Computed values

Within PBEsol, orthorhombic Hf₃ZrGe₄Si₄ [C222, #21] is found to have a cell volume of 397.5 Å³ and a number of formula units Z of 2. monoclinic SiC [Cm, #8] was studied in SevenNet-0 (machine-learned potential), where its conventional cell volume (Z = 10) equals 212.5 Å³ and its volume per atom equals 10.62 Å³. Within r2SCANh, rhombohedral HgSn₄S₈ [R3̄m, #166] is found to have a volume of the unit cell (hexagonal axes) of 961.7 Å³, a number of formula units Z of 3 and a volume per atom of 24.66 Å³. Within rev-vdW-DF2, tetragonal CdZn₂S₃ [I4̄m2, #119] is found to have a cell volume (Z = 2) of 262.3 Å³ and a volume per atom of 21.86 Å³.